DFT results

| crystal | symmetry | theory | result |
|---|---|---|---|
| GaAuLa4 | P2_1/m | DFT (r2SCAN) | electrons per atom (filled shells, Ga 4s) 1.2; band centre from the Fermi level (filled shells, Ga 4s) -5.82 eV; electrons per atom (filled shells, Ga 4p) 2.1; band centre from the Fermi level (filled shells, Ga 4p) -1.31 eV |
| ordered FrI0.5Br0.5 | R-3m | r²SCAN+rVV10 | electrons per atom (filled shells, I 5p) 5.7; band centre from the valence band top (filled shells, I 5p) -0.18 eV; electrons per atom (filled shells, Br 4p) 5.8; band centre from the valence band top (filled shells, Br 4p) -0.74 eV |
| C16H20CuN4O6 | P-1 | r²SCAN+rVV10 | electrons per atom (filled shells, N 2p) 3.3; band centre from the valence band top (filled shells, N 2p) -5.71 eV; electrons per atom (filled shells, H 1s) 0.6; band centre from the valence band top (filled shells, H 1s) -6.41 eV; electrons per atom (filled shells, Cu 3d) 9.3; band centre from the valence band top (filled shells, Cu 3d) -2.28 eV |
| Mn2CeBa3O9 | P-3m1 | r²SCAN+U | electrons per atom (filled shells, Ba 5p) 5.9; band centre from the valence band top (filled shells, Ba 5p) -10.33 eV; electrons per atom (filled shells, Ce 5d) 1.7; band centre from the valence band top (filled shells, Ce 5d) -3.04 eV; electrons per atom (filled shells, Ce 4f) 0.9; band centre from the valence band top (filled shells, Ce 4f) -1.74 eV |